Computed values

rhombohedral CaSn2Se4F2 [R-3m, rhombohedral] was studied in r2SCAN meta-GGA, where its magnetic moment equals 0.00 μB/formula unit.

monoclinic yttrium ruthenium rhodium hydride (Y5RuRh4H30) [C2/m, monoclinic] was studied in r2SCAN meta-GGA (remark: the magnetic order is undecided), where its magnetic moment equals 0.99 μB/formula unit.

Within r2SCAN meta-GGA, triclinic Mg4S5Cl6 [P-1, triclinic] is found to have a magnetic moment of 0.00 μB/formula unit.

hexagonal lutetium carbide (LuC8) [P6/mmm, hexagonal] was studied in r2SCAN meta-GGA, where its magnetic moment equals 0.00 μB/formula unit.

Within r2SCAN meta-GGA, Ni10Si2AsO16 [R-3m] (remark: the magnetic order is undecided) is found to have a magnetic moment of 7.51 μB/formula unit.

MnNi2PdN [P4/mmm] was studied in r2SCAN meta-GGA, where its magnetic moment equals 4.97 μB/formula unit.

monoclinic KPbBiTeO6 [P21, monoclinic] was studied in r2SCANh, where its magnetic moment equals 0.00 μB/formula unit.

FeTiN2 [R-3m] was studied in r2SCAN+rVV10, where its magnetic moment equals 0.00 μB/formula unit.